First-principles data

Calculations on trigonal VMo2 (P-3m1, #164) with r2SCAN, harmonic, at constant volume yield a harmonic phonon specific heat C_ph at 298 K using the r2SCAN functional of 68.1 J/(mol K).
With DFT (r2SCAN), we obtain for monoclinic CaMg2Au8 (C2/m, #12) a formation energy relative to the convex hull of 43 meV/atom, a cohesive energy per atom of 3.46 eV per atom, an electronic DOS g(E_F) of 0.24 per eV per atom, a band value of the electronic specific heat coefficient of 6.2 mJ/(mol K²), a theoretical density of 13.83 g/cm^3 and an energy of formation including the spin-orbit interaction of -0.470 eV per atom.
With PBEsol+DMFT, we obtain for a (10-11) slab of VSn (approximately 8 Å thick, with In on the outermost Sn sites) a Sommerfeld parameter γ of 6.246 mJ/(mol K²).
With DFT (r2SCAN), we obtain for tetragonal Zn3Ga (I4/mmm, #139) a formation energy relative to the convex hull of 65 meV/atom, a cohesive energy per atom of 1.75 eV per atom, an electronic DOS g(E_F) of 0.28 per eV per atom, a band value of the electronic specific heat coefficient of 2.64 mJ/(mol K²) and a theoretical density of 7.32 g/cm^3.
Calculations on Cu3Sn with Ag substituted for 6 of the 30 Cu atoms and Pb for 3 of the 10 Sn atoms with DFT (r2SCAN) (remark: it fails the test of stability) yield a ΔV/V on formation from the elements of -6.63 %, a heat of formation of 0.0575 eV/atom and an E(compound) − E(competing phases) of 0.076 eV/atom.
Calculations on tetragonal Sc4VRu5 (P4/mmm, #123) with DFT (r2SCAN) yield a formation energy relative to the convex hull of 11 meV/atom, a cohesive energy per atom of 5.77 eV per atom, an electronic DOS g(E_F) of 0.51 per eV per atom, a band value of the electronic specific heat coefficient of 12.0 mJ/(mol K²) and a theoretical density of 7.81 g/cm^3.
With r2SCAN+U, we obtain for monoclinic CaCu2GaF8 (C2/m, #12) a formation energy relative to the convex hull of 87 meV/atom, an electronic DOS g(E_F) of 0.50 per eV per atom, a band value of the electronic specific heat coefficient of 14.0 mJ/(mol K²) and a theoretical density of 4.22 g/cm^3.
With DFT (r2SCAN), we obtain for YPu4O10 (I4/m) a formation energy relative to the convex hull of 9 meV/atom, a cohesive energy per atom of 6.58 eV per atom, an electronic DOS g(E_F) of 0.37 per eV per atom, a band value of the electronic specific heat coefficient of 13.1 mJ/(mol K²), a theoretical density of 10.56 g/cm^3 and an energy of formation including the spin-orbit interaction of -3.590 eV per atom.